Computed values

Calculations on Pt₄Ni [I4/m, no. 87] with HSE06 yield a magnetic moment of 2.65 μB per formula unit.
Calculations on Ti₆NbRh₅ [Immm, no. 71] with r2SCAN yield a magnetic moment of 0.00 μB per formula unit.
With r2SCAN, we obtain for Y₃Pd₂ [R3̄, no. 148] a magnetic moment of 0.00 μB per formula unit.
With rSCAN, we obtain for Bi₂FeAlO₆ [R3, no. 146] (remark: other calculations of this phase find no net moment) a net magnetic moment of 5.0 μB per formula unit.